Simulation summary

| formula | symmetry | case | theory | remark | result |
|---|---|---|---|---|---|
| HfCo4Al | F-43m | - | DFT (r2SCAN) | - | Drude plasma energy ħΩ_p 3.06 eV; rms Fermi velocity ⟨v_F²⟩^(1/2) 2.07 ×10⁵ m/s; bulk resistivity × electron mean free path 12.2 ×10⁻¹⁶ Ω m²; current spin polarization 1 % |
| In₂O₃ | R-3, rhombohedral | applied [11-20]–[1-100] shear of +2.25% | DFT (PBEsol) | doubtful | static dielectric constant 12.2 |
| Gd5Ge3C | P63/mcm | - | DFT (r2SCAN) | - | Fermi-level density of states 0.63 per eV per atom |
| BaLa₂MnS₅(112) slab | I4/mcm, tetragonal | terminated by half a plane of Mn₂S₂ over S | DFT (r2SCAN) | - | direction-averaged surface stress (tensile positive) 0.3 N/m |
| Hf₂VC₃(001) slab | I4/mmm, tetragonal | film thickness 13.3 Å | HSE12s | - | computed band gap 0.00 eV |
| Tl₂F₅ | C2/c, monoclinic | - | DFT (r2SCAN) | - | partial DOS of Tl 6s states at EF per eV and Tl atom 0.31; partial DOS of Tl 6p states at EF per eV and Tl atom 0.037; partial DOS of F 2p states at EF per eV and F atom 0.079 |
| K₂Y₂TiS₆ | C2/m, monoclinic | - | hybrid DFT (HSE06) | - | computed band gap 2.22 eV |
| LaRhGeSi | P2₁/m, monoclinic | - | DFT (r2SCAN) | - | ε′(633 nm) 4.1; imaginary permittivity ε″ at 633 nm 16 |
| CaBiOsO6 | P-31c | - | DFT (r2SCAN) | - | partial DOS of Ca 3d states at EF per eV and Ca atom 0.054; partial DOS of Bi 6s states at EF per eV and Bi atom 0.008; partial DOS of Bi 6p states at EF per eV and Bi atom 0.10; partial DOS of Os 5d states at EF per eV and Os atom 1.59; partial DOS of O 2p states at EF per eV and O atom 0.25 |
| C18H30Ag6N4O18S2 | P-1 | - | r2SCAN+rVV10 | - | 24 component of the elastic stiffness tensor in Voigt notation -2.4 GPa; 25 component of the elastic stiffness tensor in Voigt notation -0.4 GPa; 26 component of the elastic stiffness tensor in Voigt notation -0.5 GPa; 34 component of the elastic stiffness tensor in Voigt notation 3.9 GPa; 35 component of the elastic stiffness tensor in Voigt notation -0.7 GPa; 36 component of the elastic stiffness tensor in Voigt notation 0.0 GPa |
| SrCa₅ | Pmmn, orthorhombic | - | DFT (r2SCAN) | - | average Bader charge of Sr 0.83 e; average Bader charge of Ca -0.15 e |
| Ge₃As₂Se₆ | R-3m, rhombohedral | - | HSE06 + SOC | - | intrinsic conductivity normalised by the relaxation time τ at room temperature 0.00025 ×10¹⁸ per Ω m s; intrinsic conductivity normalised by the relaxation time τ at 600 K 0.076 ×10¹⁸ per Ω m s; intrinsic conductivity normalised by the relaxation time τ at 900 K 0.62 ×10¹⁸ per Ω m s |
| NiMn₂O₄ | P1, triclinic | - | r2SCAN+U | - | m*_DOS (electrons) 1.9 m0; conduction band effective density of states Nc at room temperature 6.3e+19 cm⁻³; energy distance to the next-lowest conduction band with the same spin orientation 0.02 eV; energy of the opposite-spin conduction band minimum above the CBM 1.17 eV; hole effective mass mp* 3.4 m0; mdh* 2.2 m0 |
| HfFeSb | P6₃mc, hexagonal | - | SCAN+rVV10 | - | electronic density of states near the Fermi level (within about 0.2 eV) 0.388 states/eV per atom; spin polarization near the Fermi level -1.09 %; maximum spin magnetic moment on a single atom 1.540 Bohr magnetons |
| Mg₃Cd₂ZnTe₆ | P-4m2, tetragonal | - | hybrid DFT (HSE06) | - | V/N 33.4 Å³ per atom |
| Li₄Ca₂MgSi₂N₆ | C2/m, monoclinic | - | diffusion Monte Carlo on cohesion (with LDA's fixed nodes) | - | diffusion Monte Carlo cohesive energy 4.45 eV per atom |
| Sc₃NiIr₂Al₃ | P-62m, hexagonal | - | DFT (r2SCAN) | - | 11 component of the elastic stiffness tensor in Voigt notation 164 GPa; 12 component of the elastic stiffness tensor in Voigt notation 125 GPa; 13 component of the elastic stiffness tensor in Voigt notation 128 GPa; 33 component of the elastic stiffness tensor in Voigt notation 150 GPa; 44 component of the elastic stiffness tensor in Voigt notation 71.0 GPa |
| Y₃Zr₃CuTe₂ | P-62m, hexagonal | - | DFT (r2SCAN) | - | shortest Zr–Cu distance 2.71 Å; shortest Zr–Te distance 3.15 Å; shortest Y–Te distance 3.16 Å |
| C2/m Ga2O3(100) on F-43m AlAs(110) | - | - | r2SCAN+rVV10 with HSE06 band edges | - | valence band offset Ev(Ga₂O₃) − Ev(AlAs) -3.03 eV; conduction band offset Ec(Ga₂O₃) − Ec(AlAs) -0.845 eV |
| AlB₂ | P6/mmm, hexagonal | uniaxial [11-20] strain of +3% | HSE12s | - | electronic density of states near the Fermi level (within about 0.2 eV) 0.108 states/eV per atom; strain energy 13.33 meV/atom; axial stress under uniaxial loading (tensile positive) 16.70 GPa |
| K₂GeAs₂ | Ibam, orthorhombic | Sb_{Ge} defect | r2SCAN+rVV10 with HSE06 band edges | - | zero-phonon energy for electron capture at a centre of charge +1 0.88 eV; reorganization energy for electron capture by the q = +1 defect 0.29 eV; mean phonon energy of the q → q − 1 electron-capture transition with q = +1 22 meV; S (Huang–Rhys, lower bound) for e⁻ capture at q = +1 13.3; classical barrier height Eb for radiationless electron capture at defect charge +1 0.29 eV; PL band maximum ħω_max for radiative capture of a CBM electron in charge state +1 0.58 eV |
| Ca3Si2O7 | Ima2 | holes | HSE06 + SOC | The holes are so heavy that they may hop rather than move in bands, which the calculation assumes | Seebeck coefficient S at T = 900 K and doping concentration 1e+18 cm⁻³ 846 μV K⁻¹; Seebeck coefficient S at T = 900 K and doping concentration 1e+19 cm⁻³ 647 μV K⁻¹; Seebeck coefficient S at T = 900 K and doping concentration 1e+20 cm⁻³ 449 μV K⁻¹; Seebeck coefficient S at T = 900 K and doping concentration 1e+21 cm⁻³ 252 μV K⁻¹ |
| K₂TiTeO₆ | Fm-3m, cubic | - | DFT (r2SCAN) | - | magnetic moment 0.00 μ_B/atom |
| ordered Ti₀.₇₅Hf₀.₂₅Al₂ | P3m1, trigonal | - | DFT (PBEsol) | - | minimum optical phonon frequency ω_min at the Γ point (imaginary modes negative) 108.8 cm⁻¹ |